- tetragonal URh₂Ge₂ in P4/nmm: r2SCAN meta-GGA electrons per atom (filled shells, Ge 4s) 1.3, band centre from the Fermi level (filled shells, Ge 4s) -9.40 eV, electrons per atom (filled shells, Ge 4p) 2.6, band centre from the Fermi level (filled shells, Ge 4p) -3.68 eV
- monoclinic UP₂O₈I in C2/m: r2SCAN meta-GGA sizes of spin moments (with spin-orbit coupling, U) 0.82 μB